Simulation summary

When Hf2ScLiO6 in Pmm2 is calculated with MACE-MPA-0 (machine-learned potential), the cell volume V (10 atoms) is 142.0 Å³.

When AuBa2P in R3m is calculated with N12, the unit-cell volume (hexagonal axes) is 430.6 Å³ and the number of formula units Z is 3.

We ran TPSS on GaInSc2Se6 in P-6m2 and found that its volume of the conventional unit cell (10 atoms) is 260.8 Å³.

When In2N in R-3m is calculated with HSE, the volume of the conventional unit cell (hexagonal axes) is 309.5 Å³, the number of atoms in the cell is 18 and the volume per atom is 17.20 Å³.

When Ca4OCl6 in R3 is calculated with GGA-PBE, the cell volume V (hexagonal axes, 33 atoms) is 852.4 Å³.

We ran DFT-LDA on CaB3O3(OH)5·4H2O in P21/c and found that its unit cell volume is 867.7 Å³ and its number of atoms in the cell is 116.

When HfTe2 in P-3c1 is calculated with optB86b-vdW, the unit cell volume is 1332 Å³ and the number of atoms in the cell is 42.

We ran LAK on BaSn2Bi2 in P-3m1 and found that its conventional cell volume (5 atoms) is 206.4 Å³.

When Ge7Sn in P-43m is calculated with GGA-PBEsol, the volume of the unit cell is 194.8 Å³ and the number of atoms in the cell is 8.

When AlNi2Mo in P4/mmm is calculated with r²SCAN, the cell volume V is 49.06 Å³ and the number of atoms in the cell is 4.

When Ba2Al2Se5 in C2/c is calculated with r²SCAN, the volume of the conventional unit cell is 1115 Å³, the number of formula units Z is 4 and the volume per atom is 30.98 Å³.

We ran r2SCAN+rVV10 on PbZn2SnO6 in R3 and found that its volume of the conventional unit cell (hexagonal axes, Z = 3) is 350.4 Å³.